DFT results

| compound | symmetry | system | theory | remark | result |
|---|---|---|---|---|---|
| monoclinic HfO₂ | P2₁/c | nearest-neighbor C(O)–Ti(Hf) pair | DFT-HSE06 | C_O–Ti_Hf(+6) may not be converged; the host may rearrange around C_O(+6); C_O(+6) may not be converged | pair binding energy for (C(O)–Ti(Hf))•••••• from C(O)•••••• + Ti(Hf)× (positive means attraction) 0.86 eV |
| C₁₅H₁₈O₃S₂ | Cc | - | r²SCAN+rVV10 | - | electron density-of-states effective mass 15 mₑ; effective density of states in the conduction band at 300 K 1.5e+21 per cm³; energy offset of the second conduction band from the first 0.00 eV; effective mass (holes) 5.0 mₑ; density-of-states mass md* for holes 12 mₑ; valence band effective density of states Nv at 300 K 1.1e+21 per cm³ |
| Ge1 Mg2 N4 Pb1 | Pmn2₁ | - | DFT-r2SCAN | - | computed Eg 1.05 eV |
| La1 Ni4 Zn2 | I4/mmm | neutral V(La), 28-atom supercell, referenced to the pure elements | DFT-r2SCAN | - | ΔEf 3.71 eV |